Computed values

Calculations on TaReS3Te [P3m1, No. 156] with LDA (VWN) yield a total spin moment of 0.00 μB per formula unit.

Calculations on CaNiCo2O6 [Pnma, No. 62] with r2SCAN+rVV10 yield a net magnetisation per formula unit of 0.00 Bohr magnetons.

With r2SCAN+rVV10, we obtain for CsTlSn2Te6 [P1, No. 1] a net moment per formula unit of 0.00 μB.

With PBEsol+SOC, we obtain for Pt6NiBi [P4/mmm] (remark: another spin order may be lower) a net magnetic moment of 1.14 μB per formula unit.

Calculations on Ti2CN [P4/mmm, No. 123] with r2SCAN yield a magnetic moment of 0.00 μB/formula unit.

Calculations on Nb2Ge [I4/mcm] with r2SCAN yield a total spin moment per formula unit of 0.00 μB.

Calculations on Li2MgMn3O8 [R-3m, No. 166] with RPBE (remark: other calculations of this phase find no net moment) yield a net magnetic moment of 9.00 μB/formula unit.

Calculations on Nb3W [Immm] with r2SCAN yield a total moment μ_tot of 0.00 μB per formula unit.

Calculations on Rb2CoMn2S4 [C222, No. 21] with r2SCAN yield a total spin moment of 0.00 μB per formula unit.

With r2SCAN+U, we obtain for Cs3Ni2I7 [I4/mmm] a net magnetic moment of 0.00 μB/formula unit.

Calculations on PbNd2Si2Se8 [C2/c, No. 15] with r2SCAN+rVV10 (remark: 4f moments left out) yield a magnetic moment of 0.00 μB/formula unit.

With r2SCAN, we obtain for Cu2HgIn2S5 [Cm] a total magnetic moment of 0.00 μB per formula unit.

Calculations on YCr2O6 [P-31m, No. 162] with r2SCAN+U yield a net magnetisation per formula unit of 3.00 Bohr magnetons.

With r2SCAN+U, we obtain for Ag3Co2F7 [Cm, No. 8] a magnetic moment of 0.00 μB per formula unit.

With PBEsol, we obtain for SnReS4 [Imma, No. 74] a total spin moment of 0.00 μB per formula unit.

With HSE06, we obtain for ScVBO4 [Pnma, No. 62] a total magnetic moment per formula unit of 0.00 μB.

With HSE03, we obtain for ThCr2Si2-type RbCo2Se2 [I4/mmm] (remark: other calculations of this phase find no net moment) a net magnetic moment of 5.0 μB/formula unit.

With HSE06, we obtain for Rb2DyCuCl6 [Fm-3m, No. 225] (remark: another spin order may be lower) a magnetic moment of 5.0 μB/formula unit.

Calculations on MgCr3VTe8 [R3m] with optB88-vdW (remark: another spin order may be lower) yield a magnetic moment of 9.29 μB/formula unit.

With vdW-DF-C09, we obtain for FeSiO3 (iron(II) metasilicate) [Pmma, No. 51] (remark: another spin order may be lower) a total moment μ_tot of 3.99 μB per formula unit.

Calculations on CsAg [R-3m, No. 166] with r2SCAN yield a total spin moment of 0.00 μB/formula unit.

With r2SCAN+U, we obtain for Ca8Mo7O28(BO3) [P1, No. 1] (remark: the magnetic order is undecided) a net moment per formula unit of 1.00 μB.

Calculations on CsScSn2S6 [C2/m, No. 12] with PBE yield a total magnetic moment per formula unit of 0.00 μB.

With PBEsol, we obtain for ErZn2 [Imma, No. 74] (remark: other calculations of this phase find no net moment) a total spin moment per formula unit of 2.57 μB.

With r2SCAN, we obtain for Sc3Ir4Zn [Im-3m, No. 229] a net moment of 0.00 μB/formula unit.

With r2SCAN, we obtain for Ra2YPaO6 [Fm-3m] a net magnetic moment of 0.00 μB per formula unit.

With HSE06, we obtain for Cs2Mo3O10 [C2/c, No. 15] a total spin moment of 0.00 μB per formula unit.

Calculations on Mg2ScAlSe5 [P3m1, No. 156] with r2SCAN+rVV10 yield a total magnetic moment of 0.00 μB per formula unit.

With r2SCAN, we obtain for Fe2VSi [Fm-3m] a magnetic moment of 0.00 μB per formula unit.

Calculations on SrMo2O4 [I41/amd, No. 141] with LDA+U yield a total magnetic moment of 0.00 μB per formula unit.

With r2SCAN+D4, we obtain for Ga2Te3 (digallium tritelluride) [Cc, No. 9] a net moment of 0.00 μB/formula unit.

With LDA, we obtain for CrNiGe [P63/mmc, No. 194] (remark: not the ground state) a total magnetic moment of 1.71 μB per formula unit.